formula & symmetry & system & functional & lowest optical phonon at the zone centre (negative if imaginary) [cm⁻¹] \\
\hline
PbZnTe2 (lead zinc telluride) & P-4m2 & on the lattice of HgZnTe2 & DFT (PBEsol) & -47.76 \\